Calculated properties

compound & space group & case & theory & remark & result \\
\hline
PdSnSe4 & C2/m, no. 12 & p-type carriers & r2SCAN + SOC & The undoped crystal's own electrons and holes change the coefficient by 10 μV/K or more up to 10¹⁹ per cm³ at 300 K, up to 10¹⁹ at 600 K and up to 10²⁰ at 900 K, and the second set's often at heavier doping and lower temperature too. Those values, of which some even have their sign reversed, hang on the gap, and on giving electrons and holes the same relaxation time. r2SCAN usually makes a gap too narrow. HSE06 gives these bands a gap of 0.32 eV & Seebeck coefficient at 600 K (doping 1e+18 per cm³) -13 μV/K; Seebeck coefficient at 600 K (doping 1e+19 per cm³) 32 μV/K; Seebeck coefficient at 600 K (doping 1e+20 per cm³) 103 μV/K \\
ScInS3 & Cmc21, no. 36 & conduction-band electrons & HSE06 + SOC & - & Seebeck coefficient at 600 K (doping 1e+18 per cm³) -704 μV/K; Seebeck coefficient at 600 K (doping 1e+19 per cm³) -506 μV/K; Seebeck coefficient at 600 K (doping 1e+20 per cm³) -312 μV/K; Seebeck coefficient at 600 K (doping 1e+21 per cm³) -130 μV/K \\
La5AgSe8 & I-4, no. 82 & conduction-band electrons & r2SCAN + SOC & - & Seebeck coefficient at 600 K (doping 1e+18 per cm³) -568 μV/K; Seebeck coefficient at 600 K (doping 1e+19 per cm³) -371 μV/K; Seebeck coefficient at 600 K (doping 1e+20 per cm³) -190 μV/K; Seebeck coefficient at 600 K (doping 1e+21 per cm³) -88 μV/K \\
Mg2Nb2O7 & C2/m, no. 12 & conduction-band electrons & r2SCAN + SOC & - & Seebeck coefficient at 600 K (doping 1e+18 per cm³) -700 μV/K; Seebeck coefficient at 600 K (doping 1e+19 per cm³) -502 μV/K; Seebeck coefficient at 600 K (doping 1e+20 per cm³) -306 μV/K; Seebeck coefficient at 600 K (doping 1e+21 per cm³) -127 μV/K \\
Ag2InF5 & Cmcm & electrons & HSE06 + SOC & - & Seebeck coefficient at 600 K (doping 1e+18 per cm³) -504 μV/K; Seebeck coefficient at 600 K (doping 1e+19 per cm³) -308 μV/K; Seebeck coefficient at 600 K (doping 1e+20 per cm³) -132 μV/K \\
Na6Ge2S7 & C2/c, no. 15 & conduction-band electrons & r2SCAN + SOC & - & Seebeck coefficient at 600 K (doping 1e+18 per cm³) -481 μV/K; Seebeck coefficient at 600 K (doping 1e+19 per cm³) -285 μV/K; Seebeck coefficient at 600 K (doping 1e+20 per cm³) -111 μV/K \\
La2GeI2 & P-3m1, no. 164 & conduction-band electrons & HSE06 + SOC & - & Seebeck coefficient at 600 K (doping 1e+18 per cm³) -500 μV/K; Seebeck coefficient at 600 K (doping 1e+19 per cm³) -403 μV/K; Seebeck coefficient at 600 K (doping 1e+20 per cm³) -215 μV/K; Seebeck coefficient at 600 K (doping 1e+21 per cm³) -62 μV/K \\
Ta2Mo2O11 & R-3m, no. 166 & conduction-band electrons & r2SCAN + SOC & - & Seebeck coefficient at 600 K (doping 1e+18 per cm³) -569 μV/K; Seebeck coefficient at 600 K (doping 1e+19 per cm³) -373 μV/K; Seebeck coefficient at 600 K (doping 1e+20 per cm³) -190 μV/K; Seebeck coefficient at 600 K (doping 1e+21 per cm³) -82 μV/K \\
vacancy-ordered double perovskite Cs2SnCl6 & - & conduction-band electrons & r2SCAN + SOC & - & Seebeck coefficient at 600 K (doping 1e+18 per cm³) -511 μV/K; Seebeck coefficient at 600 K (doping 1e+19 per cm³) -315 μV/K; Seebeck coefficient at 600 K (doping 1e+20 per cm³) -138 μV/K; Seebeck coefficient at 600 K (doping 1e+21 per cm³) -35 μV/K \\
Nb2Rh2InSb & I-42d, no. 122 & p-type carriers & r2SCAN + SOC & The undoped crystal's own electrons and holes change the coefficient by 10 μV/K or more up to 10¹⁸ per cm³ at 600 K and up to 10¹⁹ at 900 K, and the second set's often at heavier doping and lower temperature too. Those values hang on the gap, and on giving electrons and holes the same relaxation time. HSE06 gives these bands a gap of 0.82 eV & Seebeck coefficient at 600 K (doping 1e+18 per cm³) 342 μV/K; Seebeck coefficient at 600 K (doping 1e+19 per cm³) 338 μV/K; Seebeck coefficient at 600 K (doping 1e+20 per cm³) 174 μV/K; Seebeck coefficient at 600 K (doping 1e+21 per cm³) 67 μV/K \\
Ag2B2Se3S & C2, no. 5 & conduction-band electrons & r2SCAN + SOC & - & Seebeck coefficient at 600 K (doping 1e+18 per cm³) -444 μV/K; Seebeck coefficient at 600 K (doping 1e+19 per cm³) -252 μV/K; Seebeck coefficient at 600 K (doping 1e+20 per cm³) -107 μV/K \\
α-P3N5 & C2/c, no. 15 & conduction-band electrons & HSE06 + SOC & - & Seebeck coefficient at 600 K (doping 1e+18 per cm³) -686 μV/K; Seebeck coefficient at 600 K (doping 1e+19 per cm³) -488 μV/K; Seebeck coefficient at 600 K (doping 1e+20 per cm³) -291 μV/K \\
AgScTe2 & P-3m1, no. 164 & p-type carriers & HSE06 + SOC & - & Seebeck coefficient at 600 K (doping 1e+18 per cm³) 367 μV/K; Seebeck coefficient at 600 K (doping 1e+19 per cm³) 205 μV/K; Seebeck coefficient at 600 K (doping 1e+20 per cm³) 81 μV/K \\
Ca3InAs2N & Immm, no. 71 & conduction-band electrons & HSE06 + SOC & - & Seebeck coefficient at 600 K (doping 1e+18 per cm³) -94 μV/K; Seebeck coefficient at 600 K (doping 1e+19 per cm³) -114 μV/K; Seebeck coefficient at 600 K (doping 1e+20 per cm³) -91 μV/K \\
LaOS & Cmce & electrons & HSE06 + SOC & - & Seebeck coefficient at 600 K (doping 1e+18 per cm³) -755 μV/K; Seebeck coefficient at 600 K (doping 1e+19 per cm³) -557 μV/K; Seebeck coefficient at 600 K (doping 1e+20 per cm³) -359 μV/K; Seebeck coefficient at 600 K (doping 1e+21 per cm³) -164 μV/K \\
BaV2O6 & C2/m & holes & r2SCAN + SOC & The holes are so heavy that they may hop rather than move in bands, which the calculation assumes & Seebeck coefficient at 600 K (doping 1e+18 per cm³) 872 μV/K; Seebeck coefficient at 600 K (doping 1e+19 per cm³) 674 μV/K; Seebeck coefficient at 600 K (doping 1e+20 per cm³) 476 μV/K; Seebeck coefficient at 600 K (doping 1e+21 per cm³) 277 μV/K \\
La4As2O4S5 & P1, no. 1 & p-type carriers & HSE06 + SOC & - & Seebeck coefficient at 600 K (doping 1e+18 per cm³) 709 μV/K; Seebeck coefficient at 600 K (doping 1e+19 per cm³) 510 μV/K; Seebeck coefficient at 600 K (doping 1e+20 per cm³) 311 μV/K; Seebeck coefficient at 600 K (doping 1e+21 per cm³) 106 μV/K \\
Th2N2Te & I4/mmm & holes & r2SCAN + SOC & - & Seebeck coefficient at 600 K (doping 1e+18 per cm³) 512 μV/K; Seebeck coefficient at 600 K (doping 1e+19 per cm³) 319 μV/K; Seebeck coefficient at 600 K (doping 1e+20 per cm³) 164 μV/K; Seebeck coefficient at 600 K (doping 1e+21 per cm³) 76 μV/K \\
InGaSnF6 & P3m1, no. 156 & conduction-band electrons & r2SCAN + SOC & - & Seebeck coefficient at 600 K (doping 1e+18 per cm³) -572 μV/K; Seebeck coefficient at 600 K (doping 1e+19 per cm³) -376 μV/K; Seebeck coefficient at 600 K (doping 1e+20 per cm³) -199 μV/K; Seebeck coefficient at 600 K (doping 1e+21 per cm³) -86 μV/K \\
scheelite-type KReO4 & - & conduction-band electrons & HSE06 + SOC & - & Seebeck coefficient at 600 K (doping 1e+18 per cm³) -739 μV/K; Seebeck coefficient at 600 K (doping 1e+19 per cm³) -541 μV/K; Seebeck coefficient at 600 K (doping 1e+20 per cm³) -344 μV/K; Seebeck coefficient at 600 K (doping 1e+21 per cm³) -164 μV/K \\
La2Zr2O5Se2 & I4/mmm, no. 139 & conduction-band electrons & r2SCAN + SOC & - & Seebeck coefficient at 600 K (doping 1e+18 per cm³) -650 μV/K; Seebeck coefficient at 600 K (doping 1e+19 per cm³) -451 μV/K; Seebeck coefficient at 600 K (doping 1e+20 per cm³) -254 μV/K; Seebeck coefficient at 600 K (doping 1e+21 per cm³) -72 μV/K \\
KTbGeS4 & P21 & holes & HSE06 & - & Seebeck coefficient at 600 K (doping 1e+18 per cm³) 647 μV/K; Seebeck coefficient at 600 K (doping 1e+19 per cm³) 449 μV/K; Seebeck coefficient at 600 K (doping 1e+20 per cm³) 253 μV/K; Seebeck coefficient at 600 K (doping 1e+21 per cm³) 88 μV/K \\
LaAgOS & P4/nmm & electrons & HSE06 + SOC & - & Seebeck coefficient at 600 K (doping 1e+18 per cm³) -459 μV/K; Seebeck coefficient at 600 K (doping 1e+19 per cm³) -265 μV/K; Seebeck coefficient at 600 K (doping 1e+20 per cm³) -103 μV/K \\
BeSiAsP & I212121 & holes & HSE06 + SOC & - & Seebeck coefficient at 600 K (doping 1e+18 per cm³) 592 μV/K; Seebeck coefficient at 600 K (doping 1e+19 per cm³) 396 μV/K; Seebeck coefficient at 600 K (doping 1e+20 per cm³) 214 μV/K; Seebeck coefficient at 600 K (doping 1e+21 per cm³) 81 μV/K \\